Computed values

* Zn4In (Cmcm): r2SCAN meta-GGA magnetic moment per formula unit 0.00 μB
* SrFe4Si2P2 (C2/m): r2SCAN meta-GGA (remark: the magnetic order is undecided) magnetic moment per formula unit 0.00 μB
* La2TcO5 (I4/m): r2SCAN meta-GGA magnetic moment per formula unit 0.00 μB
* Fe₂Co₃Ni intermetallic (#156): DFT (PBE) (remark: another spin order may be lower) magnetic moment per formula unit 10.71 μB
* Mg₂CrNO₆ (#63): PBE+U magnetic moment per formula unit 0.00 μB
* CrFePt₂ intermetallic (#25): WC (remark: not the ground state) magnetic moment per formula unit 6.65 μB
* nickel aluminum zirconium nitride NiAl₂ZrN₄ (#25): r2SCAN meta-GGA (remark: the magnetic order is undecided) magnetic moment per formula unit 0.00 μB
* monoclinic Ga₂Se₃: r2SCAN meta-GGA magnetic moment per formula unit 0.00 μB
* magnesium iron oxide MgFe₂O₄ (#63): WC magnetic moment per formula unit 0.00 μB
* Ca3Au (Pnma): r2SCAN meta-GGA magnetic moment per formula unit 0.00 μB
* V₆AlSn intermetallic (#123): r2SCAN meta-GGA (remark: the magnetic order is undecided) magnetic moment per formula unit 0.67 μB
* rubidium actinium mercury telluride RbAcHgTe₃ (#63): r2SCAN meta-GGA magnetic moment per formula unit 0.00 μB